CaAu2F12 in C2 by r²SCAN+rVV10 and r²SCAN -> strongest Raman line 598 cm-1, strongest Raman line percent of area 28, strongest Raman line efficiency 340 ×10⁻⁹ per cm per sr, total Raman efficiency 1200 ×10⁻⁹ per cm per sr, mean electronic permittivity 2.63
MgGaAlTeSe3 in P1 by r²SCAN+rVV10 and r²SCAN -> strongest Raman line 121 cm-1, strongest Raman line percent of area 32, strongest Raman line efficiency 1400 ×10⁻⁹ per cm per sr, total Raman efficiency 4300 ×10⁻⁹ per cm per sr, mean electronic permittivity 5.89
niobium phosphide in P-6m2 by r²SCAN -> strongest Raman line 366 cm-1
SrBiO3 in R3 by r²SCAN -> strongest Raman line 576 cm-1, strongest Raman line percent of area 42, strongest Raman line efficiency 1300 ×10⁻⁹ per cm per sr, total Raman efficiency 3100 ×10⁻⁹ per cm per sr, mean electronic permittivity 4.58
CuAlSnS4 in Imma by r²SCAN -> strongest Raman line 381 cm-1, strongest Raman line percent of area 34, strongest Raman line efficiency 6700 ×10⁻⁹ per cm per sr, total Raman efficiency 20000 ×10⁻⁹ per cm per sr, mean electronic permittivity 8.07
fergusonite lanthanum niobate in C2/c by r²SCAN -> strongest Raman line 803 cm-1, strongest Raman line percent of area 23, strongest Raman line efficiency 320 ×10⁻⁹ per cm per sr, total Raman efficiency 1400 ×10⁻⁹ per cm per sr, mean electronic permittivity 4.41
RbCd(CO3)F in P-6c2 by r²SCAN -> strongest Raman line 281 cm-1, strongest Raman line percent of area 44, strongest Raman line efficiency 65 ×10⁻⁹ per cm per sr, total Raman efficiency 150 ×10⁻⁹ per cm per sr, mean electronic permittivity 2.56
ordered Ga0.75Al0.25N in Cm by r²SCAN -> strongest Raman line 556 cm-1, strongest Raman line percent of area 20, strongest Raman line efficiency 30 ×10⁻⁹ per cm per sr, total Raman efficiency 150 ×10⁻⁹ per cm per sr, mean electronic permittivity 5.07
Sn3(PO4)F3 in R3 by r²SCAN -> strongest Raman line 96 cm-1, strongest Raman line percent of area 18, strongest Raman line efficiency 89 ×10⁻⁹ per cm per sr, total Raman efficiency 490 ×10⁻⁹ per cm per sr, mean electronic permittivity 3.38
AgZnPS4 in I-4 by r²SCAN -> strongest Raman line 53 cm-1, strongest Raman line percent of area 27, strongest Raman line efficiency 750 ×10⁻⁹ per cm per sr, total Raman efficiency 2700 ×10⁻⁹ per cm per sr, mean electronic permittivity 5.39
CaSi6N8 in Imm2 by r²SCAN -> strongest Raman line 123 cm-1, strongest Raman line percent of area 27, strongest Raman line efficiency 49 ×10⁻⁹ per cm per sr, total Raman efficiency 180 ×10⁻⁹ per cm per sr, mean electronic permittivity 4.26
CdBeSe2 in Pmn21 by r²SCAN -> strongest Raman line 166 cm-1, strongest Raman line percent of area 45, strongest Raman line efficiency 740 ×10⁻⁹ per cm per sr, total Raman efficiency 1600 ×10⁻⁹ per cm per sr, mean electronic permittivity 6.15
LiClO4·3H2O in P6_3mc by r²SCAN+rVV10 and r²SCAN -> strongest Raman line 943 cm-1, strongest Raman line percent of area 29, strongest Raman line efficiency 84 ×10⁻⁹ per cm per sr, total Raman efficiency 280 ×10⁻⁹ per cm per sr, mean electronic permittivity 2.27
Ba2InO3F in P4/nmm by r²SCAN -> strongest Raman line 533 cm-1, strongest Raman line percent of area 25, strongest Raman line efficiency 40 ×10⁻⁹ per cm per sr, total Raman efficiency 160 ×10⁻⁹ per cm per sr, mean electronic permittivity 3.60
cesium iodate in Pmn2_1 by r²SCAN -> strongest Raman line 768 cm-1, strongest Raman line percent of area 44, strongest Raman line efficiency 690 ×10⁻⁹ per cm per sr, total Raman efficiency 1600 ×10⁻⁹ per cm per sr, mean electronic permittivity 3.19
BaNb2F12 in P1 by r²SCAN -> strongest Raman line 670 cm-1, strongest Raman line percent of area 10, strongest Raman line efficiency 14 ×10⁻⁹ per cm per sr, total Raman efficiency 140 ×10⁻⁹ per cm per sr, mean electronic permittivity 2.20